Computed values

When Li on Cd's site in Cd4TeSe3 (Pmm2) (site 1b at 0 0.5 0.04) is calculated with DD-RSH-CAM, the transition level above valence band (0/-1) is 0.05 eV and the transition level below conduction band (0/-1) is 1.65 eV.
We ran r2SCAN+rVV10 on K2InBiO (P21/m) and found that its hole mass (along b) is 0.092 m_e and its hole mass (at 5° from a) is 8.0 m_e.
When NbO (Pm-3m) is calculated with DFT (r2SCAN), the electron-phonon coupling constant λ is 0.521 and the electrons' mean free path at 300 K is 8.184 nm.
When KH2PO4 (I-42d) is calculated with r2SCAN shifted to the HSE06 gap, the refractive index at 589 nm (across c) is 1.55 and the refractive index at 589 nm (along c) is 1.50. In experiments on it, the refractive index is 1.51 (tetragonal, at 589 nm, in the basal plane, 298 K) and the refractive index is 1.4684 (single crystal, at 632.8 nm, along c).